Computed values

With r2SCAN meta-GGA, we obtain for barium fluorotitanate (space group R$\bar{3}$m) a cell volume (hexagonal axes) of 343.2 Å³, a number of formula units Z of 3 and a volume per atom of 14.30 Å³. Calculations on SnGe2C4Si (space group Aem2) with DFT (PBEsol) yield a unit-cell volume of 398.4 Å³ and a number of atoms in the cell of 32. Calculations on In$_2$GeTe (space group I$\bar{4}$2d) with HSEsol yield a cell volume of 506.1 Å³ and a number of formula units Z of 4. Calculations on Hf$_5$ZrO$_6$ (space group P$\bar{6}$) with r²SCAN+SOC yield a unit-cell volume of 150.1 Å³ and a number of atoms in the cell of 12. With r2SCAN meta-GGA, we obtain for Sn2Si3GeSb8 (space group Pm) a conventional cell volume of 442.3 Å³, a number of formula units Z of 1 and a volume per atom of 31.59 Å³. With PBE+U, we obtain for Ca$_2$Ag$_3$VO$_6$ (space group Fddd) a volume of the unit cell of 1266 Å³ and a number of atoms in the cell of 96. Calculations on HfSnO4 (space group P21212) with DFT (PBE) yield a unit cell volume of 148.6 Å³, a number of formula units Z of 2 and a volume per atom of 12.38 Å³. Calculations on Ca$_2$ZnO$_3$ (space group P$\bar{3}$m1) with rMS-RPBEl yield a cell volume V (Z = 1) of 77.37 Å³ and a volume per atom of 12.90 Å³. Calculations on Pb$_2$CdZnSe$_4$ (space group Pm) with r2SCAN meta-GGA yield a volume of the conventional unit cell of 253.0 Å³ and a number of formula units Z of 1. Calculations on Zr$_3$MoRu$_2$ (space group P4/mmm) with rMS-RPBEl yield a volume of the unit cell (Z = 1) of 106.2 Å³ and a volume per atom of 17.70 Å³. With rigid-ion Morse (force field), we obtain for SrCaTiSnO$_6$ (space group Pmmm) a conventional cell volume of 124.5 Å³, a number of formula units Z of 1 and a volume per atom of 12.45 Å³. With r2SCAN meta-GGA, we obtain for magnesium monosulfide (space group P6$_3$mc) a unit cell volume of 271.0 Å³, a number of atoms in the cell of 12 and a volume per atom of 22.58 Å³. Calculations on PbZrO$_4$ (space group I4$_1$/a) with r²SCAN+rVV10 yield a unit cell volume of 289.9 Å³, a number of formula units Z of 4 and a volume per atom of 12.08 Å³. With DFT (PBEsol), we obtain for MnRhIr$_6$ (space group Fmmm) a unit cell volume (32 atoms) of 438.6 Å³. With r2SCAN meta-GGA, we obtain for MnCo$_5$Al$_6$ (space group Cmmm) a unit cell volume of 282.5 Å³ and a number of atoms in the cell of 24. With LAK, we obtain for OsSb2 (space group Pnnm) a volume of the conventional unit cell (Z = 2) of 136.0 Å³.